Task: estimate the r²SCAN+rVV10 result for cubic thallium(I) borohydride in F-43m.
Answer: scattering efficiency of the strongest Raman line between 1500 and 3000 cm⁻¹ 772.6 10⁻⁹ per cm and steradian